Computed values

Formula	Symmetry	Theory	Result
rhombohedral FeTa$_{3}$P$_{6}$O$_{24}$	R3, #146	r2SCAN+U	stiffness matrix element C$_{11}$ 150 GPa; stiffness matrix element C$_{12}$ 32.2 GPa; stiffness matrix element C$_{13}$ 51.8 GPa; stiffness matrix element C$_{33}$ 71.9 GPa; stiffness matrix element C$_{44}$ 56.2 GPa; stiffness matrix element C$_{14}$ -11.5 GPa
rhombohedral Ni$_{2}$Te$_{3}$	R$\bar{3}$c, #167	DFT-r2SCAN	stiffness matrix element C$_{11}$ 138 GPa; stiffness matrix element C$_{12}$ 55.0 GPa; stiffness matrix element C$_{13}$ 71.1 GPa; stiffness matrix element C$_{33}$ 90.1 GPa; stiffness matrix element C$_{44}$ 30.9 GPa; stiffness matrix element C$_{14}$ 0.5 GPa
orthorhombic Sc$_{3}$CSb	Cmmm, #65	DFT-r2SCAN	stiffness matrix element C$_{44}$ 51.2 GPa; stiffness matrix element C$_{55}$ 61.9 GPa; stiffness matrix element C$_{66}$ 42.0 GPa
trigonal Na$_{4}$MgS$_{6}$C$_{6}$N$_{6}$	P$\bar{3}$1c, #163	DFT-r2SCAN	stiffness matrix element C$_{11}$ 25.9 GPa; stiffness matrix element C$_{12}$ 6.3 GPa; stiffness matrix element C$_{13}$ 6.1 GPa; stiffness matrix element C$_{33}$ 32.8 GPa; stiffness matrix element C$_{44}$ 7.2 GPa; stiffness matrix element C$_{15}$ -2.0 GPa